PBEsol+DMFT gives Cu₂Se₃ (space group R3̄m) an electronic specific heat coefficient Cel/T of 7.135 mJ/(mol K²). PBEsol+DMFT predicts that CrCo₂ (space group Cmcm) has an electronic specific heat coefficient Cel/T of 10.629 mJ/(mol K²). PBEsol+DMFT gives Ta₂NbCN₂ (space group Pm) an electronic specific heat coefficient Cel/T of 3.168 mJ/(mol K²). PBEsol+DMFT gives Ta5Mn4Ni (space group P4/mmm) (+2% biaxial strain in the (001) plane) an electronic specific heat coefficient Cel/T of 17.92 mJ/(mol K²). PBEsol+DMFT gives D019 WCo₃ (+0.8% biaxial strain in the (10-10) plane) an electronic specific heat coefficient Cel/T of 18.364 mJ/(mol K²). PBEsol+DMFT predicts that Ca₂Co₃Au (space group R3̄m) (+2% biaxial strain in the (10-10) plane) has an electronic specific heat coefficient Cel/T of 168.30 mJ/(mol K²). PBEsol+DMFT gives Mn₄PdNi (space group Amm2) an electronic specific heat coefficient Cel/T of 27.822 mJ/(mol K²). PBEsol+DMFT gives Na₂CuSbS₄ (space group Amm2) (+3% biaxial strain in the (001) plane) an electronic specific heat coefficient Cel/T of 9.792 mJ/(mol K²). PBEsol+DMFT predicts that ordered W₀.₂₅Mo₀.₇₅P₁.₅As₀.₅ (space group Cm) has an electronic specific heat coefficient Cel/T of 1.254 mJ/(mol K²). PBEsol+DMFT gives CaCuFeGe2 (space group I-4m2) (remark: not the ground state) an electronic specific heat coefficient Cel/T of 32.635 mJ/(mol K²). PBEsol+DMFT predicts that Ta₃Ir₄Co (space group P4/mmm) (on the lattice of Ta3Ir4Al) has an electronic specific heat coefficient Cel/T of 50.952 mJ/(mol K²). PBEsol+DMFT predicts that the (110) surface of TiNb2Cu (space group P4mm) (4.6 Å film) has an electronic specific heat coefficient Cel/T of 12.872 mJ/(mol K²).